Simulation summary

CdBeGe2P4 (I-4, no. 82) by r2SCAN → energy above hull 44 meV/atom, cohesive energy 3.48 eV/atom, density 4.08 g/cm³
β-gallium(II) telluride, negative charge carriers (e⁻) by r²SCAN+SOC (remark: The undoped crystal's own electrons and holes change the coefficient by 10 μV/K or more up to 10¹⁸ per cm³ at 600 K and up to 10¹⁹ at 900 K, and the second set's often at heavier doping and lower temperature too. Those values hang on the gap, and on giving electrons and holes the same relaxation time. r2SCAN usually makes a gap too narrow. HSE06 gives these bands a gap of 0.78 eV) → highest power factor over relaxation time (300 K) 7.0 ×10¹⁰ W/(m K² s), highest power factor over relaxation time (600 K) 20 ×10¹⁰ W/(m K² s), highest power factor over relaxation time (900 K) 33 ×10¹⁰ W/(m K² s)